DFT results

formula  symmetry  case  functional  remark  result
Ba₂Mn₂As₂O  #12  -  r²SCAN  -  principal EFG component V_zz at the Ba site 4.17 ×10²¹ V/m²; electric field gradient asymmetry η at the barium nucleus 0.18; magnitude of e²qQ/h at the Ba site 23.8 MHz; Ba NQR frequency ν_NQR (highest line) 12.0 MHz; principal EFG component V_zz at the Mn site -1.70 ×10²¹ V/m²; electric field gradient asymmetry η at the manganese nucleus 0.82
TaV₂Te₆  #12  -  r2SCAN+rVV10  -  DOS(E_F) (with SOC) 0.37 per eV per atom
Ba₃(BO₃)As  #194  Si_B, under the most favorable growth conditions for the defect  r2SCAN with HSE06 band edges  -  formation energy with the Fermi level at midgap 1.60 eV
Sr₃AsP  #14  -  r2SCAN+rVV10  -  rms displacement u_rms of Sr along [100] at T = 298 K 0.105 angstrom; b-axis RMS displacement of Sr at 298 K 0.115 angstrom; Sr c-axis RMS displacement at 298 K 0.115 angstrom; rms displacement u_rms of As along [100] at T = 298 K 0.099 angstrom; b-axis RMS displacement of As at 298 K 0.112 angstrom; As c-axis RMS displacement at 298 K 0.109 angstrom
CsAgRhF₆  #149  -  r²SCAN  -  density-of-states mass of conduction electrons 15 m₀; conduction-band effective DOS at 300 K 1.4e+21 cm^-3; gap to the next-higher conduction band in the same spin channel 2.35 eV; effective mass of a hole (m*_h) 22 m₀; m_h* (DOS) 15 m₀; N_V (300 K) 1.4e+21 cm^-3
LaNiAs₂  #129  -  MS2  -  DOS near E_F (about ±0.2 eV) 0.681 states/eV per atom
GaAl3P4  P-43m  C on P's site, in the growth that favours it most  r2SCAN with HSE06 band edges  -  formation energy in the 0 charge state with the Fermi level at the valence band maximum 2.26 eV; formation energy in the -1 charge state with the Fermi level at the valence band maximum 2.38 eV
perite (PbBiO₂Cl)  -  temp. 300 K  r²SCAN  -  median mean free path Λ of thermal energy carriers 12 nm; v_median of heat-carrying phonons 1.7 km s⁻¹; median relaxation time τ of the heat carriers 8.6 ps
Zr₃Te₂  #139  -  LDA  -  compression modulus 61 GPa
CuRhSnS4  Imma  -  r²SCAN  -  vibrational Helmholtz free energy at 50 K 42 meV atom⁻¹; vibrational Helmholtz free energy at 100 K 40 meV atom⁻¹; vibrational Helmholtz free energy at 200 K 26 meV atom⁻¹; vibrational Helmholtz free energy at 298 K 3 meV atom⁻¹; vibrational Helmholtz free energy at 600 K -110 meV atom⁻¹; vibrational Helmholtz free energy at 1000 K -318 meV atom⁻¹
Br_i at the Ge/Si₀.₂₅Ge₀.₇₅(001) heterointerface  -  areal density 1.59 × 10¹⁴ cm⁻²  HSE06  the alloy is an ordered stand-in  interfacial segregation energy relative to bulk Si₀.₂₅Ge₀.₇₅ -0.14 eV
Sr₃Sb₂O₈  #166  biaxially strained by +2% in the (0001) plane  r²SCAN  -  mean atomic volume 16.3 Å3/atom
Ag₂RuF₆  #136  -  r²SCAN  -  n(Ag 4d) per atom summed over filled states 9.9; occupied Ag 4d band centre relative to the VBM -1.62 eV; n(Ru 4d) per atom summed over filled states 5.6; occupied Ru 4d band centre relative to the VBM -4.00 eV; n(F 2p) per atom summed over filled states 5.6; occupied F 2p band centre relative to the VBM -5.21 eV
ScZrCoIr  #216  -  r²SCAN  -  compression modulus 157 GPa
CrSnSe2  P1  -  r²SCAN  -  occupied Se 4p band centre relative to the VBM -3.04 eV
LiSb₃O₈  #14  -  r²SCAN  -  magnetic moment per atom 0.00 μB per atom